Calculated properties

| Crystal | Space group | System | Method | Remark | Result |
|---|---|---|---|---|---|
| ZrSSe/HfNI van der Waals heterostructure | - | - | HSE06 with r²SCAN's spin-orbit shift | - | calculated Eg(HfNI) 1.37 eV; calculated Eg(ZrSSe) 1.38 eV |
| La3WO6Cl3 | P63/m | - | r2SCAN | - | elastic tensor component C11 166 GPa; elastic tensor component C12 67.0 GPa; elastic tensor component C13 53.7 GPa; elastic tensor component C33 206 GPa; elastic tensor component C44 47.7 GPa |
| Y2Nb3Si4 | P21/c | - | r2SCAN | - | CIELAB lightness 74; a* (CIELAB colour) 1; CIELAB b* 0.00; CIELAB chroma 1 |
| Ti3Ni3Rh | P63/m | - | r2SCAN | - | Ti 3d PDOS per atom integrated over occupied states 2.9; Ti 3d-band center vs. EF (occupied states) -2.42 eV; Ni 3d PDOS per atom integrated over occupied states 8.8; Ni 3d-band center vs. EF (occupied states) -2.56 eV; Rh 4d PDOS per atom integrated over occupied states 8.3; Rh 4d-band center vs. EF (occupied states) -3.31 eV |
| Mo3N2 | R-3m | - | PBEsol | - | compression modulus 347 GPa |
| Co2IrPd | R-3m | - | r²SCAN + spin-orbit coupling | - | cobalt orbital moment m_orb for S ∥ c 0.114 Bohr magnetons; palladium orbital moment m_orb for S ∥ c 0.020 Bohr magnetons; orbital contribution to the Co magnetic moment with spins oriented along the a axis 0.092 Bohr magnetons |
| ordered InP0.8As0.2 | Imm2 | - | PBEsol | - | calculated E_gap 0.3 eV |
| Li2ZnSe2 | P3m1 | - | r²SCAN+rVV10 | - | ΔE(VB1–VB2) 0.02 eV |
| Nb2V3Rh | P63/mmc | Mo-on-vanadium substitution, 16.7% Mo | HSE06 | - | DOS near EF (about ±0.4 eV) 0.708 states/eV per atom |
| K3NaLa4O8 | R-3m | - | r2SCAN | - | cell volume per atom 18 Å^3/atom |
| Mg4Pt15Sn | P4/mmm | - | r2SCAN | - | bare plasma frequency ωpl 4.35 eV; root-mean-square Fermi velocity 3.68 ×10⁵ m/s; resistivity–mean free path product (ρλ) 10.7 ×10⁻¹⁶ Ω m²; min. plasma freq. 3.21 eV; largest principal value of ωp 4.82 eV; figure of merit ρλ along the optimal transport axis 8.77 ×10⁻¹⁶ Ω m² |
| alpha-tin monosulfide | Pnma | Sb-on-Sn substitution | HSE06 | further charges may be stable | (+/0) defect level above the top of the valence band 1.18 eV; (+/0) defect level below the bottom of the conduction band 0.00 eV |